At the r2SCAN level, BaRu(AsO4)2 in P-3, No. 147 shows an average Ba vibrational frequency ωav of 75 cm⁻¹, an average Ru vibrational frequency ωav of 264 cm⁻¹, an average As vibrational frequency ωav of 319 cm⁻¹ and an average O vibrational frequency ωav of 446 cm⁻¹.
According to r²SCAN+rVV10, Fr3Hg2Cl7 in I4/mmm, No. 139 has a hole effective mass mh* in the (001) plane of 0.50 m₀.